## Ba3MgNb2O9 (1:2 ordered hexagonal perovskite, P-3m1, 15 atoms per cell)
Measured results
conventional cell volume: 204.7 Å³